Simulation summary

| crystal | symmetry | theory | net moment [μB/atom] |
|---|---|---|---|
| In$_{4}$BiTe$_{3}$ | Pm$\bar{3}$m | r²SCAN+rVV10 | 0.00 |
| HfY$_{3}$SrN$_{5}$ | R3m | r²SCAN | 0.00 |
| Cd$_{4}$Co$_{3}$Fe | P4/mmm | r²SCAN | 0.95 |
| V$_{2}$Cd$_{2}$CuO$_{8}$ | P$\bar{1}$ | r²SCAN+U | 0.00 |